YAuSi (space group Cmc2$_1$) was studied in hybrid DFT (HSE06), where its volume of the unit cell equals 244.3 Å³ and its number of formula units Z equals 4.